According to SG4, 2H-AlAuO2 has a cell volume V (Z = 2) of 88.22 Å³.
At the r2SCAN meta-GGA level, Zr2PTe (space group R3m, No. 160) shows a unit cell volume (hexagonal axes, 12 atoms) of 258.6 Å³ and a volume per atom of 21.55 Å³.
According to DFT (PBEsol), NbTaCN (space group Pmn21, No. 31) has a unit-cell volume (8 atoms) of 85.39 Å³.
At the DFT (PBE) level, PbTlCe (space group P63/mmc, No. 194) shows a cell volume V (Z = 2) of 181.3 Å³.
At the r²SCAN+rVV10 level, KNaPtTe2 (space group Pmmn) shows a volume of the conventional unit cell of 292.8 Å³ and a number of atoms in the cell of 10.
According to PET-OMAD-S (machine-learned potential), Ga2CuHf (space group P4/mmm, No. 123) has a unit cell volume (4 atoms) of 61.49 Å³ and a volume per atom of 15.37 Å³.
At the DFT (PBEsol) level, PdK2S2 (space group Cmc21, No. 36) shows a cell volume V of 485.8 Å³ and a number of formula units Z of 4.
According to HSE06 hybrid DFT, SnIn3Ag2 (space group Fmm2, No. 42) has a unit cell volume (24 atoms) of 550.3 Å³.
According to DFT (PBE), In2PSb (space group P-4m2, No. 115) has a cell volume (4 atoms) of 124.8 Å³.
According to r2SCAN meta-GGA, NbIrSi (space group Pnma) has a unit-cell volume of 177.8 Å³, a number of formula units Z of 4 and a volume per atom of 14.82 Å³.
According to r2SCAN meta-GGA, NiPt3TiSi3 (space group Cmm2) has a volume of the unit cell (16 atoms) of 222.6 Å³.
At the r²SCAN+rVV10 level, ZnWN2 (space group P63/mmc) shows a unit cell volume (8 atoms) of 78.08 Å³.
According to r2SCAN meta-GGA, PdTi2ZrO (space group Cmcm, No. 63) has a volume of the conventional unit cell of 294.6 Å³, a number of formula units Z of 4 and a volume per atom of 14.73 Å³.
According to EAM (force field), PtCo8 (space group I4/mmm, No. 139) has a cell volume V (18 atoms) of 205.9 Å³.
At the PET-OMAD-S (machine-learned potential) level, CsCl-type MgAg shows a cell volume V (Z = 1) of 35.30 Å³.
At the r2SCAN meta-GGA level, Al2CoIr (space group P4/mmm, No. 123) shows a unit cell volume (4 atoms) of 49.72 Å³ and a volume per atom of 12.43 Å³.